## WSi [Pm-3m]
PBE results
volume of the conventional unit cell (2 atoms): 28.43 Å³

## ZrCrAs [P-62m]
r²SCAN results
volume of the conventional unit cell (Z = 3): 151.2 Å³

## WLi₂O₄ [C2]
r2SCANh results
volume of the conventional unit cell: 294.8 Å³
number of formula units Z: 4

## PtCoFe₆ [P4/mmm]
PBEsol results
volume of the conventional unit cell: 94.16 Å³
number of atoms in the cell: 8

## Zr₂MgTbNaB₅ [R3̄m]
r2SCAN+rVV10 results
volume of the conventional unit cell (hexagonal axes): 876.6 Å³
number of formula units Z: 6
volume per atom: 14.61 Å³

## δ-Al₃Pd₂
r²SCAN results
volume of the conventional unit cell (5 atoms): 79.44 Å³
volume per atom: 15.89 Å³

## NbAg₃S₃Se [R3m]
PBEsol results
volume of the conventional unit cell (hexagonal axes, Z = 3): 636.0 Å³

## chalcopyrite ZnSiAs₂
r²SCAN results
volume of the conventional unit cell (16 atoms): 343.2 Å³